DFT results

According to HSE, MoYO3 in #62 (remark: not the ground state) has a total magnetic moment per formula unit of 3.0 μB. According to r²SCAN, Na2Si3O7 in C2/c has a magnetic moment per formula unit of 0.00 μB. According to r2SCAN+rVV10, TiPb9O11 in #75 has a total magnetic moment per formula unit of 0.00 Bohr magnetons. At the r²SCAN level, Al5Pd3Pr2 in #72 (remark: 4f moments left out) shows a total magnetic moment of 0.00 μB per formula unit. According to r²SCAN, AgCsTe in #194 has a total magnetic moment per formula unit of 0.00 μB. At the LAK level, Sn2Mn2Lu in #139 (remark: not the ground state) shows a total spin moment per formula unit of 7.81 μB. According to GGA-PBEsol, GaNiCoGe2 in #156 has a total spin moment of 0.00 μB per formula unit. At the HSE level, PbPtDy in #216 (remark: not the ground state) shows a total moment μ_tot of 5.53 μB per formula unit. At the r2SCAN+rVV10 level, Hg3ZnS4 in Pmn21 shows a total magnetic moment of 0.00 μB/formula unit. According to GGA-PBEsol, In2AgAuCo in #156 (remark: another spin order may be lower) has a magnetic moment of 1.03 μB per formula unit. According to v2-sregTM, CuNi2RuFe2 in #5 (remark: another spin order may be lower) has a magnetic moment of 5.02 μB/formula unit. At the r²SCAN level, FeIn3O6 in #7 shows a total magnetic moment of 0.00 μB per formula unit. At the r2SCAN+rVV10 level, Ta8TlCs15I48 in #8 shows a net magnetic moment of 8.00 μB per formula unit. According to r²SCAN, KCO2N5 in P21/c has a total spin moment of 0.00 μB per formula unit. At the r²SCAN level, Pt6CrTi in #194 shows a total magnetic moment of 3.45 μB per formula unit. According to r2SCAN+rVV10, Lu2SnTe4 in P63/mmc has a magnetic moment of 0.00 μB per formula unit. According to r²SCAN, Ni9Na5O16 in #10 has a total moment μ_tot of 4.99 μB per formula unit. According to GGA-PBEsol, Pd2Co2Ir in #85 (remark: another spin order may be lower) has a magnetic moment per formula unit of 3.91 μB. According to r2SCAN+rVV10, Nb4H3Se2S6 in #187 has a net magnetic moment of 0.00 μB per formula unit. According to PBE+U, W2CrTlO8 in #164 (remark: another spin order may be lower) has a total spin moment of 3.0 μB/formula unit. According to r²SCAN, AlFe3C in #166 has a net magnetic moment of 0.00 μB per formula unit. According to r²SCAN, Sc4SeS4 in #12 has a total spin moment per formula unit of 0.00 μB. At the r²SCAN level, BaCoN in P42/mmc shows a total spin moment per formula unit of 0.00 μB. At the SCAN level, MnTe2 in #194 (remark: not the ground state) shows a total spin moment per formula unit of 3.13 μB.